In2PF [P4/nmm, no. 129] | DFT-PBEsol | cell volume V (Z = 2) 165.9 Å³
YRe2SiC [Cmcm, no. 63] | DFT-PBEsol | cell volume (20 atoms) 306.7 Å³
Mo3Al8 [C2/m] | DFT-r2SCAN | unit cell volume 328.0 Å³ | number of formula units Z 2 | volume per atom 14.91 Å³
Ta5VCo10 [Immm, no. 71] | DFT-r2SCAN (remark: doubtful: it relaxed to a cell whose proportions differ from the given one's by over 8%) | conventional cell volume 415.5 Å³ | number of atoms in the cell 32
TiMoCN [P-3m1] | DFT-PBEsol | unit cell volume (Z = 2) 80.26 Å³
ordered Ba0.5Sr0.5TaO3 [Amm2, no. 38] | MACE-MPA-0 (machine-learned potential) | unit cell volume (20 atoms) 277.5 Å³ | volume per atom 13.87 Å³
MgCd5Se6 [R3, no. 146] | OFR2 | cell volume (hexagonal axes) 1001 Å³ | number of atoms in the cell 36
FrMgInF6 [Imma] | DFT-r2SCAN | conventional cell volume 611.3 Å³ | number of atoms in the cell 36
metavanadic acid (VO2(OH)) [P-1, no. 2] | r2SCAN+U+rVV10 | cell volume 236.8 Å³ | number of atoms in the cell 20 | volume per atom 11.84 Å³
Mg5TiPd6 [Cmmm, no. 65] | DFT-r2SCAN | conventional cell volume 377.5 Å³ | number of formula units Z 2 | volume per atom 15.73 Å³
WGe2SiO8 [Cmm2] | PET-OMAD-S (machine-learned potential) | unit cell volume 233.3 Å³ | number of atoms in the cell 24
LiMo3S6 [P-3m1, no. 164] | PBE+D3(BJ) | unit-cell volume (Z = 1) 158.7 Å³